1. Ba2La4Mg3HfTa2O18 in P21/c: r2SCAN meta-GGA cell volume V 789.0 Å³, number of formula units Z 2, volume per atom 13.15 Å³
2. FeCoSb in I4/m: r2SCAN meta-GGA cell volume V (Z = 8) 430.3 Å³, volume per atom 17.93 Å³
3. LiScRhSb in F-43m: r2SCAN+rVV10 cell volume V 262.1 Å³, number of formula units Z 4, volume per atom 16.38 Å³
4. W3GaN in Pm-3m: GGA-PBEsol cell volume V (Z = 1) 67.95 Å³
5. K2ScH5 in P4/mmm: r2SCAN meta-GGA cell volume V (8 atoms) 156.1 Å³
6. CSi7 in Amm2: MACE-MPA-0 (machine-learned potential) cell volume V 283.3 Å³, number of atoms in the cell 16
7. Ba6AgI5 in C2/m: r2SCAN+rVV10 cell volume V (24 atoms) 1009 Å³, volume per atom 42.06 Å³
8. KMgBi in P4/nmm: r2SCAN meta-GGA cell volume V 201.4 Å³, number of atoms in the cell 6
9. ErZrC2 in R-3m: GGA-PBEsol cell volume V (hexagonal axes, Z = 3) 163.8 Å³, volume per atom 13.65 Å³
10. In4As2PSb in I-4: GFN1-xTB (tight binding) cell volume V 465.4 Å³, number of formula units Z 2
11. Na2CoSe2O8 in C2/c: PBE+U cell volume V 736.8 Å³, number of formula units Z 4
12. B1 tantalum carbide: GGA-PBEsol cell volume V (8 atoms) 87.48 Å³
13. AuBiSe2 in R-3m: r2SCAN meta-GGA cell volume V (hexagonal axes) 291.2 Å³, number of atoms in the cell 12
14. rock-salt scandium nitride: GGA-PBEsol cell volume V 89.47 Å³, number of atoms in the cell 8
15. BaMnF4 in Cmc21: GGA-PBEsol (remark: not the ground state) cell volume V (24 atoms) 375.2 Å³, volume per atom 15.63 Å³
16. Ga3Al3Sb2P4 in Cm: PET-OMAD-S (machine-learned potential) cell volume V 544.9 Å³, number of atoms in the cell 24, volume per atom 22.71 Å³
17. Nb3Mo2CrC2N4 in Cm: HSE12s cell volume V (Z = 2) 242.0 Å³
18. magnesium chloride in Pnnm: vdW-DF-C09 cell volume V (6 atoms) 128.2 Å³, volume per atom 21.37 Å³
19. Cu2SiSe3 in Cmc21: r2SCAN meta-GGA cell volume V (Z = 4) 496.6 Å³
20. Rb2Au3SiAs in R3m: r2SCAN+rVV10 cell volume V (hexagonal axes, 21 atoms) 582.5 Å³
21. selenium in Pm-3m: PET-OMAD-S (machine-learned potential) cell volume V 21.59 Å³, number of atoms in the cell 1
22. Mn2FeNi in P4/mmm: r2SCAN meta-GGA cell volume V (4 atoms) 48.20 Å³
23. zinc-blende ZnS in F-43m: GGA-PBE cell volume V 161.0 Å³, number of formula units Z 4, volume per atom 20.13 Å³
24. NdTiO2N in P212121: r2SCAN meta-GGA cell volume V 241.8 Å³, number of atoms in the cell 20
25. Ta3Sn in Pm-3n: r2SCAN-L cell volume V (8 atoms) 149.7 Å³
26. 6R-TaSe2 in R3m: rVV10 cell volume V (hexagonal axes, 18 atoms) 411.5 Å³
27. Ta2Pd in P4/nmm: r2SCAN+D3(BJ)-ATM cell volume V 100.7 Å³, number of formula units Z 2
28. magnesium sulfide in P42/mnm: optB88-vdW cell volume V (Z = 4) 195.0 Å³, volume per atom 24.38 Å³
29. K(HF)2(AsF6) in C2/m: r2SCAN meta-GGA cell volume V 328.6 Å³, number of formula units Z 2
30. HfWO5 in Pm: GGA-PBE cell volume V (7 atoms) 98.32 Å³
31. Au3Pd2 in I4/mmm: PET-OMAD-S (machine-learned potential) cell volume V 159.2 Å³, number of atoms in the cell 10
32. Zn4TiSiO8 in F-43m: r2SCAN+rVV10 cell volume V 566.7 Å³, number of atoms in the cell 56, volume per atom 10.12 Å³